PBEsol+DMFT predicts that the Ti-W compound Ti$_{2}$W (space group I4/mmm, tetragonal) has a linear specific heat coefficient γ of 14.619 mJ/(mol K²).
PBEsol+DMFT gives the Sc-Cr-Ir compound ScCrIr$_{6}$ (space group P4/mmm, tetragonal) a linear specific heat coefficient γ of 13.256 mJ/(mol K²).